r²SCAN run on ScFe6Ga6 (Immm, No. 71) finished: net moment = 1.00 μB per atom
r2SCAN+rVV10 run on Pd2Au3In3 (P-62m) finished: net moment = 0.00 μB per atom
HSE run on Ba3In2O6 (I4/mmm) finished: net moment = 0.00 μB per atom
r2SCAN+U run on SnVO4 (Cmmm, No. 65) finished: net moment = 0.17 μB per atom
TASK run on CuSnO3 (Pnma, No. 62) finished: net moment = 0.20 μB per atom
r2SCANh run on BeV4O9 (P4/n) finished: net moment = 0.00 μB per atom
r²SCAN run on Ti4AgIn3 (I4/mmm, No. 139) finished: net moment = 0.00 μB per atom
r2SCAN+rVV10 run on InPbCrF6 (P3, No. 143) finished: net moment = 0.33 μB per atom